DFT results

Crystal, Symmetry, Functional, DOS near EF (about ±0.2 eV) [states/eV per atom]
intermetallic IrPtCu2Al4, "P3m1, No. 156", optB88-vdW, 0.286